Crystal, Symmetry, Method, K0 [GPa]
Sr3Lu4O9, R3, r²SCAN, 127
ordered SnSb0.8As0.2, I4/mmm, r2SCAN+rVV10, 63
MgAg6Al, P4/mmm, GGA-PBEsol, 108
C32H32N2, P-1, r2SCAN+rVV10, 14
strontium-intercalated graphite (SrC6), -, r²SCAN, 146
Mo8BS16Br3, R32, r2SCAN+rVV10, 43
Fe3Pd8, C2/m, r²SCAN, 184
Be2Si2P3As, C2, PET-OMAD-S (machine-learned potential), 89
Sc2RuCu, Fm-3m, GGA-PBEsol, 128
Sc4NiIr3, I4/mmm, r²SCAN, 161
Sb2OSTe, C2/m, SevenNet-0+D3(BJ) (machine-learned potential), 24
alpha-beryllium sulfate, -, r²SCAN, 36
C26H34Ag2N10O6, P-1, r2SCAN+rVV10, 18
Y4CoB14, P4/mnc, r²SCAN, 190
LaIrPtAl2, P4/nmm, r²SCAN, 132
BaBiO2Br, Pnma, r2SCAN+rVV10, 43
C5H5BF3NO, P-1, r2SCAN+rVV10, 14
LaTeCl, P4/nmm, r2SCAN+rVV10, 62
Rb2MnCrS4, Fddd, r2SCAN+rVV10, 21
Sc7SbS5, Cmcm, r²SCAN, 98
Ti3O4, P-1, r2SCAN+U, 139
La3YO, Pm-3m, r2SCAN+rVV10, 55
Ba2LaGaSe5, P-1, r2SCAN+rVV10, 36
BaTcO3, Pm-3m, r²SCAN, 183